Computed values

| formula | symmetry | case | method | remark | result |
|---|---|---|---|---|---|
| LaPb2SSe4SnTl | R3m, No. 160 | gap: HSE06, wavelength: 365, period: 100, width: 30, height: 150 | an index that was given by hand | with an index that was given by hand | wire-grid extinction ratio (ER) at λ = 365 nm 67.4 dB; transmittance of the wire-grid polariser at a wavelength of 365 nm 57 %; film n at 365 nm 4.06; film extinction coefficient at 365 nm 2.47 |
| half-Heusler BiCoHf | - | - | Meep, on r2SCAN with the gap of HSE06 | - | wire-grid extinction ratio (ER) at λ = 365 nm 52.1 dB; transmittance of the wire-grid polariser at a wavelength of 365 nm 56 % |
| MoN3Re4 | P-6m2, No. 187 | - | Meep, on r2SCAN | - | wire-grid extinction ratio (ER) at λ = 365 nm 58.9 dB; transmittance of the wire-grid polariser at a wavelength of 365 nm 59 % |
| Ag3BiTe3 | R-3, No. 148 | - | Meep, on r2SCAN with the gap of HSE06 | - | wire-grid extinction ratio (ER) at λ = 365 nm 27.8 dB; transmittance of the wire-grid polariser at a wavelength of 365 nm 70 % |
| Cu2GaHf | P63/mmc, No. 194 | - | Meep, on r2SCAN | - | wire-grid extinction ratio (ER) at λ = 365 nm 34.0 dB; transmittance of the wire-grid polariser at a wavelength of 365 nm 65 % |
| Nb8O7W6 | P4/mmm, No. 123 | - | Meep, on r2SCAN | - | wire-grid extinction ratio (ER) at λ = 365 nm 28.0 dB; transmittance of the wire-grid polariser at a wavelength of 365 nm 65 % |
| Hg2LaTe | Cmcm, No. 63 | - | Meep, on r2SCAN+rVV10 | - | wire-grid extinction ratio (ER) at λ = 365 nm 29.2 dB; transmittance of the wire-grid polariser at a wavelength of 365 nm 65 % |
| TiPd2 | I4/mmm | - | Meep, on r2SCAN | - | wire-grid extinction ratio (ER) at λ = 365 nm 41.8 dB; transmittance of the wire-grid polariser at a wavelength of 365 nm 65 % |
| Tl2MnCl4 | I4/mmm | - | Meep, on r2SCAN+rVV10 with the gap of HSE06 | - | wire-grid extinction ratio (ER) at λ = 365 nm 0.0 dB; transmittance of the wire-grid polariser at a wavelength of 365 nm 96 % |